Simulation summary

formula & symmetry & theory & result \\
\hline
pyrite-type PtSb$_{2}$ & - & r2SCAN & −ε$_{1}$/ε$_{2}$ at 633 nm 0.00; reflectance (633 nm) 56 %; visible light transmittance of a film 10 nm thick 11 %; difference in reflectivity between polarization directions at a wavelength of 633 nm 0 points; average interband ε$_{2}$ from 800 to 2500 nm 14.5; spectrally averaged (700–1350 nm) volume-normalised absorption of a small nanosphere in water 1.8 μm² per μm³ \\
Pt5AuO8 & P-4m2 & r2SCAN & average volume per atom 12.7 Å³/atom \\
tetragonal InGa$_{2}$N$_{3}$ & I$\bar{4}$m2 & PBEsol & bulk modulus B 167 GPa \\
tetragonal Pt$_{2}$Li$_{2}$B & P4/mbm & r2SCAN & density ρ 10.15 g/cc; formation energy ΔE$_{cp}$ relative to the most competing phases -78 meV atom⁻¹; cohesive energy of the solid 4.77 eV/atom; density of states at the Fermi level 0.16 per eV per atom \\
ThBr2Cl2 & C2/m, monoclinic & r²SCAN+D4 & average volume per atom 34.0 Å³/atom \\
GaBP2 & P3m1 & PBEsol & bulk modulus B 111 GPa \\
(H3O)2ThBr6 & P321, trigonal & r2SCAN & ε$_{elec}$ from r2SCAN 2.95 \\
Cs2SF6 & P4mm & HSE06 & theoretical direct band gap 4.78 eV \\